{"compound": "Ca₂LaRuO₆", "space_group": "#7", "method": "r2SCAN+rVV10, quasi-harmonic to first order", "mean linear thermal expansion at 300 K by r2SCAN [10⁻⁶/K]": 8.1, "mean linear thermal expansion from 300 to 1000 K by r2SCAN [10⁻⁶/K]": 9.4, "mean Grüneisen parameter at 300 K by r2SCAN": 1.37, "thermal pressure coefficient at 300 K by r2SCAN [MPa/K]": 3.46}
{"compound": "GdNi3Al9", "space_group": "R32", "method": "r2SCAN, quasi-harmonic to first order", "mean linear thermal expansion at 300 K by r2SCAN [10⁻⁶/K]": 9.9, "mean linear thermal expansion from 300 to 1000 K by r2SCAN [10⁻⁶/K]": 10.9, "mean Grüneisen parameter at 300 K by r2SCAN": 1.43, "thermal pressure coefficient at 300 K by r2SCAN [MPa/K]": 3.27}
{"compound": "Ba₄Au₃Si₂₀", "space_group": "#223", "method": "r2SCAN, quasi-harmonic to first order", "mean linear thermal expansion at 300 K by r2SCAN [10⁻⁶/K]": 8.88, "mean linear thermal expansion from 300 to 1000 K by r2SCAN [10⁻⁶/K]": 9.8, "mean Grüneisen parameter at 300 K by r2SCAN": 1.29, "thermal pressure coefficient at 300 K by r2SCAN [MPa/K]": 2.22}